Calculated properties

[r²SCAN+rVV10] FePt(001) (P4/mmm)/SnF3(100) (Fm-3m) (remark: this method failed a lab check: work of separation): W_sep = 1.96 J m-2
[r²SCAN+rVV10] HfSiO4(101) (I4_1/amd)/GaN(110) (F-43m): W_sep = 1.70 J m-2, minimum interfacial distance = 2.17 Å, interface dipole barrier = -1.45 eV
[r²SCAN+rVV10] SrCN2(01-12) (R-3m)/BaMg2P2(0001) (P-3m1): W_sep = 0.93 J m-2, minimum interfacial distance = 2.12 Å, interface dipole barrier = -1.33 eV
[r²SCAN+rVV10] MnTe(10-10) (P6_3/mmc)/ZnTe(100) (F-43m), fit 3: W_sep = 0.924 J m-2, minimum interfacial distance = 2.59 Å, interface dipole barrier = -0.193 eV
[r²SCAN+rVV10] R-3m Bi(0001) on F-43m BeTe(110) (remark: this method failed a lab check: work of separation): W_sep = 0.27 J m-2
[r²SCAN+rVV10] Fe(110) (Im-3m)/La(111) (Fm-3m): W_sep = 3.17 J m-2, minimum interfacial distance = 2.73 Å, interfacial contact potential = 1.45 eV
[r²SCAN+rVV10] TaSb2(10-1) (C2/m)/Rb2S(111) (Fm-3m) (remark: this method failed a lab check: work of separation): W_sep = 0.382 J m-2
[r²SCAN+rVV10] NbO(110) (Pm-3m)/CaMg2Bi2(0001) (P-3m1) (remark: this method failed a lab check: work of separation): W_sep = 1.28 J m-2